First-principles data

When monoclinic Y2Ti4O11 (space group No. 15) (calculated at 600 K) is calculated with r2SCAN, the phonon frequency at 50% of cumulative κ_lat (grain size 100 nm) is 77 cm-1 and the phonon frequency at 90% of cumulative κ_lat (grain size 100 nm) is 366 cm-1. When orthorhombic LaPd5As2 (space group No. 71) is calculated with r2SCAN, the intraband plasma frequency is 2.97 eV, the rms band velocity at the Fermi level is 3.35 ×10⁵ m/s, the resistivity–mean free path product (ρλ) is 19.9 ×10⁻¹⁶ Ω m², the minimum unscreened plasma frequency is 2.84 eV, the highest plasma frequency ωp in any direction is 3.20 eV and the ρ0λ along the best axis is 16.7 ×10⁻¹⁶ Ω m². When orthorhombic La2Pt3Si5 (space group No. 72) is calculated with r2SCAN, the La 5d partial density of states at the Fermi level per eV per La atom is 0.29, the La 4f partial density of states at the Fermi level per eV per La atom is 0.085, the Pt 5d partial density of states at the Fermi level per eV per Pt atom is 0.18 and the Si 3p partial density of states at the Fermi level per eV per Si atom is 0.20. When SrCa2Ag2Sn2 (space group R-3m) is calculated with r2SCAN, the Sr 4d partial density of states at the Fermi level per eV per Sr atom is 0.12, the Ca 3d partial density of states at the Fermi level per eV per Ca atom is 0.18, the Ag 4d partial density of states at the Fermi level per eV per Ag atom is 0.016, the Sn 5s partial density of states at the Fermi level per eV per Sn atom is 0.001 and the Sn 5p partial density of states at the Fermi level per eV per Sn atom is 0.10.